Q: What does r²SCAN give for AuTiZr₂O (P4/mmm, #123)?
A: The hull distance is 45 meV/atom, the cohesive energy is 5.86 eV atom⁻¹, the N(E_F) is 0.48 per eV per atom, the bare linear specific-heat coefficient γ_b is 5.65 mJ/(mol K²), the ρ is 9.02 g/cm^3 and the DFT+SOC formation energy is -1.418 eV atom⁻¹.

Task: estimate the r²SCAN result for Ir₂SrSi₂ (Fddd, #70).
Answer: hull distance 10 meV/atom, cohesive energy 6.03 eV atom⁻¹, N(E_F) 0.25 per eV per atom, bare linear specific-heat coefficient γ_b 2.95 mJ/(mol K²), ρ 9.10 g/cm^3 and DFT+SOC formation energy -0.939 eV atom⁻¹

Q: What does r2SCAN+rVV10 give for Ir₃CoLa₈ (R-3m, #166)?
A: The hull distance is 63 meV/atom, the cohesive energy is 5.58 eV atom⁻¹, the N(E_F) is 0.91 per eV per atom, the bare linear specific-heat coefficient γ_b is 25.8 mJ/(mol K²), the ρ is 7.89 g/cm^3 and the DFT+SOC formation energy is -0.430 eV atom⁻¹.

Q: What does r2SCAN+U+rVV10 give for Fe₂BaRbBr₈ (P-1, #2)?
A: The hull distance is 84 meV/atom, the N(E_F) is 0.63 per eV per atom, the bare linear specific-heat coefficient γ_b is 17.9 mJ/(mol K²) and the ρ is 4.08 g/cm^3.

Q: What does r²SCAN give for Cu₂EuPbF₈ (I422, #97)?
A: The hull distance is 11 meV/atom, the cohesive energy is 4.32 eV atom⁻¹, the N(E_F) is 0.64 per eV per atom, the bare linear specific-heat coefficient γ_b is 18.2 mJ/(mol K²), the ρ is 6.23 g/cm^3 and the DFT+SOC formation energy is -2.638 eV atom⁻¹.

Q: What does r²SCAN give for InZr₃Sc (Cmcm, #63)?
A: The hull distance is 114 meV/atom, the cohesive energy is 4.85 eV atom⁻¹, the N(E_F) is 1.08 per eV per atom, the bare linear specific-heat coefficient γ_b is 12.70 mJ/(mol K²) and the ρ is 6.27 g/cm^3.

Task: estimate the r²SCAN result for SnPt₄Rh₄ (I4/mmm, #139).
Answer: hull distance 38 meV/atom, cohesive energy 5.46 eV atom⁻¹, N(E_F) 1.03 per eV per atom, bare linear specific-heat coefficient γ_b 21.87 mJ/(mol K²), ρ 16.13 g/cm^3 and DFT+SOC formation energy -0.142 eV atom⁻¹

Q: What does r²SCAN give for Zn₂Ba₆P (P2₁/c, #14)?
A: The hull distance is 59 meV/atom, the cohesive energy is 2.45 eV atom⁻¹, the N(E_F) is 0.69 per eV per atom, the bare linear specific-heat coefficient γ_b is 14.67 mJ/(mol K²) and the ρ is 3.85 g/cm^3.

Task: estimate the r²SCAN result for InAgSr₃ (Cmcm, #63).
Answer: hull distance 63 meV/atom, cohesive energy 2.44 eV atom⁻¹, N(E_F) 0.75 per eV per atom, bare linear specific-heat coefficient γ_b 8.80 mJ/(mol K²) and ρ 4.42 g/cm^3

Task: estimate the r²SCAN result for Y2NiIr2 (Immm).
Answer: hull distance 37 meV/atom, cohesive energy 6.14 eV atom⁻¹, N(E_F) 0.55 per eV per atom, bare linear specific-heat coefficient γ_b 6.50 mJ/(mol K²), ρ 10.79 g/cm^3 and DFT+SOC formation energy -0.713 eV atom⁻¹

Task: estimate the r2SCAN+rVV10 result for Sb₃Te₂S₂ (C2/m, #12).
Answer: hull distance 119 meV/atom, cohesive energy 2.89 eV atom⁻¹, N(E_F) 0.24 per eV per atom, bare linear specific-heat coefficient γ_b 3.99 mJ/(mol K²), ρ 5.52 g/cm^3 and DFT+SOC formation energy -0.087 eV atom⁻¹

Task: estimate the r²SCAN result for CaYRh4Sn2 (P-6m2).
Answer: hull distance 59 meV/atom, cohesive energy 4.97 eV atom⁻¹, N(E_F) 0.61 per eV per atom, bare linear specific-heat coefficient γ_b 11.44 mJ/(mol K²), ρ 8.20 g/cm^3 and DFT+SOC formation energy -0.653 eV atom⁻¹

Q: What does r²SCAN give for Zr₄PaS₈ (R-3m, #166)?
A: The hull distance is 0.0 meV/atom, the cohesive energy is 5.95 eV atom⁻¹, the N(E_F) is 0.39 per eV per atom, the bare linear specific-heat coefficient γ_b is 12.0 mJ/(mol K²), the ρ is 4.89 g/cm^3 and the DFT+SOC formation energy is -1.897 eV atom⁻¹.

Q: What does r²SCAN give for AlPt₄Ca₂Ge₃ (P-4m2, #115)?
A: The hull distance is 21 meV/atom, the cohesive energy is 5.13 eV atom⁻¹, the N(E_F) is 0.54 per eV per atom, the bare linear specific-heat coefficient γ_b is 12.8 mJ/(mol K²), the ρ is 9.90 g/cm^3 and the DFT+SOC formation energy is -0.901 eV atom⁻¹.

Task: estimate the r2SCAN+rVV10 result for PaScLi₂Te₄ (P2/m, #10).
Answer: hull distance 37 meV/atom, cohesive energy 4.23 eV atom⁻¹, N(E_F) 0.33 per eV per atom, bare linear specific-heat coefficient γ_b 6.32 mJ/(mol K²), ρ 6.10 g/cm^3 and DFT+SOC formation energy -1.184 eV atom⁻¹

Q: What does r2SCAN+U give for Fe₂Li₃Cl₈ (C2/m, #12)?
A: The hull distance is 58 meV/atom, the N(E_F) is 0.51 per eV per atom, the bare linear specific-heat coefficient γ_b is 15.6 mJ/(mol K²) and the ρ is 2.47 g/cm^3.